DFT results

r²SCAN+rVV10 predicts that LiCl(100) covered by WSi2(001) has a shortest nearest-neighbour distance across the interface of 2.89 angstrom and a potential step due to the interface dipole of 0.59 eV. r²SCAN+rVV10 gives LaCuOS(102) covered by Ca(100) a shortest nearest-neighbour distance across the interface of 2.20 angstrom and a potential step due to the interface dipole of 0.51 eV. r²SCAN+rVV10 gives NdOBr(001) covered by cubic TaN(100) a shortest nearest-neighbour distance across the interface of 3.00 angstrom and a potential step due to the interface dipole of 0.00619 eV. r²SCAN+rVV10 gives Ba3As14(010) covered by SiO2(100) [P4_12_12] a shortest nearest-neighbour distance across the interface of 2.35 angstrom. r²SCAN+rVV10 predicts that CdP2(100) covered by Hf5Al3N(10-10) has a shortest nearest-neighbour distance across the interface of 2.36 angstrom and a potential step due to the interface dipole of 0.74 eV. r²SCAN+rVV10 gives Si(111) covered by Pd3P2S8(0001) a shortest nearest-neighbour distance across the interface of 2.24 angstrom. r²SCAN+rVV10 gives SiC2N4(100) covered by SiC(100) [F-43m] a shortest nearest-neighbour distance across the interface of 1.69 angstrom. r²SCAN+rVV10 predicts that trigonal SiO2(10-10) covered by AlInN2(010) [wurtzite (10-10)] has a shortest nearest-neighbour distance across the interface of 1.76 angstrom. r²SCAN+rVV10 gives C2/m CoGe(001) on Pca21 CoAsS(010) a shortest nearest-neighbour distance across the interface of 2.16 angstrom. r²SCAN+rVV10 gives P6/mmm HfB2(10-11) on F-43m ZnSe(110) a shortest nearest-neighbour distance across the interface of 2.05 angstrom and a potential step due to the interface dipole of 0.352 eV. r²SCAN+rVV10 predicts that MgO(100) covered by NiMnSb(100) has a shortest nearest-neighbour distance across the interface of 1.96 angstrom and a potential step due to the interface dipole of 1.22 eV. r²SCAN+rVV10 predicts that Cu3TaSe4(100) covered by Ba2ZrS4(001) has a shortest nearest-neighbour distance across the interface of 2.16 angstrom. r²SCAN+rVV10 gives Fd-3m ZnAl2S4(100) on P3121 GeO2(10-11) a shortest nearest-neighbour distance across the interface of 1.71 angstrom. r²SCAN+rVV10 predicts that BaAu2O4(110) covered by Cu(111) has a shortest nearest-neighbour distance across the interface of 1.89 angstrom and a potential step due to the interface dipole of 0.339 eV. r²SCAN+rVV10 predicts that Ca2Ge(011) covered by V(110) has a shortest nearest-neighbour distance across the interface of 2.56 angstrom and a potential step due to the interface dipole of 2.56 eV. r²SCAN+rVV10 predicts that P63/m Nb3Se4(10-10) on I-42d SiO2(001) has a shortest nearest-neighbour distance across the interface of 2.28 angstrom and a potential step due to the interface dipole of -4.57 eV.